DFT results

According to r²SCAN, the (110) SrPd<sub>4</sub>F<sub>12</sub> surface [Im-3] (2 F termination above 2 F and F and, on the other side, F termination above 2 Pd) has a mean surface energy of 0.51 J/m² and a mean tensile surface stress averaged over directions of -0.4 N/m.
At the r²SCAN level, the (100) Sc<sub>5</sub>Ir<sub>4</sub>Ag surface [P4/mmm] (4 Ir (out of Ir<sub>4</sub>Ag) termination above 5 Sc and, on the other side, Ag (out of Ir<sub>4</sub>Ag) termination above 5 Sc) shows a mean surface energy of 2.26 J/m² and a mean tensile surface stress averaged over directions of 0.8 N/m.
According to r²SCAN, the (0001) ScRh<sub>3</sub>Ga<sub>2</sub> surface [P-3m1] (Rh termination above Ga and, on the other side, Ga termination above Rh) has a mean surface energy of 1.88 J/m² and a mean tensile surface stress averaged over directions of 1.3 N/m.
According to r²SCAN, the (001) Sc<sub>2</sub>CuAl surface [P4/mmm] (Sc termination above Cu and, on the other side, Al termination above Sc) has a mean surface energy of 1.73 J/m² and a mean tensile surface stress averaged over directions of 1.2 N/m.
At the r²SCAN level, the (001) NiP surface [Cmc2<sub>1</sub>] (P termination above Ni and, on the other side, 2 P termination above 2 Ni) shows a mean surface energy of 1.31 J/m² and a mean tensile surface stress averaged over directions of 2.4 N/m.
According to r²SCAN, the (11-20) surface of Fe6Ga2B [P-62m] (ending in 2 Fe over Ga2B and, on the other side, ending in Fe over 2 Fe) has a mean surface energy of 1.98 J/m² and a mean tensile surface stress averaged over directions of 0.6 N/m.
At the r²SCAN level, the (0001) surface of MgRhF6 [R-3] (ending in 3 F over Rh and, on the other side, ending in Mg over 3 F) shows a mean surface energy of 0.62 J/m² and a mean tensile surface stress averaged over directions of -1.1 N/m.
According to r²SCAN, the (101) Sr<sub>2</sub>Pt<sub>4</sub>Ga<sub>3</sub>Al surface [P-4m2] (2 Sr termination above PtAl and, on the other side, PtGa termination above PtGa and PtGa) has a mean surface energy of 1.10 J/m² and a mean tensile surface stress averaged over directions of 0.8 N/m.
According to r2SCAN+rVV10, the (001) Sr<sub>3</sub>Ag<sub>4</sub>Sb<sub>4</sub> surface [Immm] (a half layer of Sr termination above 2 Ag and, on the other side, a half layer of Sr termination above SrSb<sub>2</sub>) has a mean surface energy of 0.86 J/m² and a mean tensile surface stress averaged over directions of 0.1 N/m.
According to r²SCAN, the (031) surface of Sc3Si5 [Fdd2] (ending in Si over 2 Si and, on the other side, ending in 2 Si over 3 Sc) has a mean surface energy of 1.14 J/m² and a mean tensile surface stress averaged over directions of 1.1 N/m.
According to r2SCAN+rVV10, the (210) surface of Zn3BeTe4 [P-43m] (ending in half a plane of Zn over Te, Zn (out of ZnBe) and Te and, on the other side, ending in Be (out of ZnBe) over Te, half a plane of Zn and Te) has a mean surface energy of 0.57 J/m², an empty surface states below conduction bottom of 0.13 eV and a mean tensile surface stress averaged over directions of 0.1 N/m.
According to r²SCAN, the (110) NiPt<sub>3</sub> surface [Cmmm] (2 Pt termination above NiPt and, on the other side, NiPt termination above 2 Pt) has a mean surface energy of 1.73 J/m² and a mean tensile surface stress averaged over directions of 3.6 N/m.
At the r²SCAN level, the (111) Heusler LuNi<sub>2</sub>Sn surface (Lu termination above Ni and, on the other side, Ni termination above Sn) shows a mean surface energy of 1.50 J/m² and a mean tensile surface stress averaged over directions of 4.1 N/m.
According to r²SCAN, the Ag1 Cu4 Tb1 (111) surface [F-43m, no. 216] (terminated by 3 Cu, with Ag beneath and, on the other side, Tb-terminated, with Cu beneath) has a mean surface energy of 1.51 J/m² and a mean tensile surface stress averaged over directions of 1.5 N/m.
At the r2SCAN+rVV10 level, the (011) BaAs<sub>2</sub> surface [Pc] (As termination above Ba and, on the other side, As termination above As) shows a mean surface energy of 0.65 J/m² and a mean tensile surface stress averaged over directions of 0.5 N/m.
At the r²SCAN level, the (100) surface of α′-Ag3In [Pm-3m] (ending in AgIn over 2 Ag and, on the other side, ending in 2 Ag over AgIn) shows a mean surface energy of 0.91 J/m² and a mean tensile surface stress averaged over directions of 0.8 N/m.